First-principles data

## La2Ru2Ir2As3P (C2)
rVV10+SOC results
density of states within about 0.4 eV of the Fermi energy: 0.588 states/eV per atom

## Ta3Rh5 (Cmmm)
r²SCAN results
density of states within about 0.4 eV of the Fermi energy: 0.706 states/eV per atom

## Cr3Si-type Nb3Rh, W(Nb) center, doped with 16.7% tungsten
r2SCAN+SOC results
density of states within about 0.4 eV of the Fermi energy: 0.894 states/eV per atom

## CuIn4ScO8 (F-43m), constrained to the CuIn4AlO8 lattice
GGA-PBEsol results
remark: doubtful: the average over energy may be far from the value at the Fermi level itself, and can even change the other way
density of states within about 0.4 eV of the Fermi energy: 0.467 states/eV per atom